We ran PBEsol on a neutral vacant Sn site (5-fold site) in Sn3AlIr4La2 (space group P-4m2) (supercell size: 30 atoms, reference: pure elements) and found that its E_f is 3.01 eV.
We ran PBEsol on a neutral vacant Sn site in SnTi3N (space group Cmcm) (supercell size: 30 atoms, reference: pure elements) and found that its E_f is 3.00 eV.
When a neutral vacant P site (site 1 of 4) in Ga6InP7 (space group Imm2) (supercell size: 28 atoms, reference: pure elements) is calculated with r²SCAN, the E_f is 3.85 eV.
When a neutral vacant Pt site (5-fold site) in Pt3CrY2Si4 (space group P-4m2) (supercell size: 30 atoms, reference: pure elements) is calculated with MS-B86bl (remark: doubtful: it includes the strain energy of another functional's geometry), the E_f is 3.09 eV.
We ran r²SCAN+rVV10 on a neutral Ag-on-Hf antisite in HfInAgS4 (space group Imma) (supercell size: 56 atoms, reference: pure elements) and found that its E_f is 6.69 eV.
We ran HSE06 on a neutral Nb-on-Ta antisite (14-fold site) in Ta2NbW4 (space group Cm) (28-atom cell, from the pure elements) (remark: doubtful: it includes the strain energy of another functional's geometry) and found that its E_f is 0.03 eV.
We ran PBEsol on a neutral In-on-Ru antisite in In2Ru (space group P4/mmm) (24-atom supercell, In-rich conditions) and found that its E_f is 1.76 eV.
We ran PBEsol on a neutral vacant Au site (10-fold site) in Au3Mn2 (space group Fmmm) (30-atom supercell, Mn-rich conditions) and found that its E_f is 1.76 eV.
We ran HSE06 on a neutral Sb-on-Ga antisite (next to 4 Sb) in In2Ga2AsSb3 (space group Pm) (32-atom cell, from the pure elements) (remark: doubtful: it includes the strain energy of another functional's geometry) and found that its E_f is 2.06 eV.
We ran HSE06 on a neutral Ar interstitial in BaHf4S8 (space group R-3m) (26-atom cell, from the pure elements) (remark: doubtful: it includes the strain energy of another functional's geometry) and found that its E_f is 0.60 eV.
We ran PBEsol on a neutral H interstitial in KLaIn2Cl6 (space group R3) (30-atom cell, from the pure elements) and found that its E_f is 1.46 eV.
We ran PBEsol on a neutral As-on-Sb antisite in CrZr10Sb4As (space group C2) (supercell size: 32 atoms, reference: pure elements) and found that its E_f is -0.43 eV.
We ran r²SCAN on a neutral vacant Zn site in ZnIr9Ti2 (space group P4/mmm) (Zn-rich conditions) and found that its E_f is 2.29 eV.
When a neutral Ta vacancy (14-fold site) in Ta3Cu2 (space group I4/mmm) (25-atom cell, Cu-rich) is calculated with HSE06 (remark: doubtful: it includes the strain energy of another functional's geometry), the E_f is 3.24 eV.
When a neutral vacant O site in vanadium pentoxide (space group Pnma) (O-rich growth conditions, 4c site at fractional coordinates (0.29, 0.25, 0.88)) is calculated with r²SCAN+rVV10, the E_f is 2.08 eV.
We ran HSE06 on the neutral S self-interstitial in rubidium hydrosulfide (space group Cmcm) (supercell size: 24 atoms, reference: pure elements) (remark: doubtful: it includes the strain energy of another functional's geometry) and found that its E_f is 0.54 eV.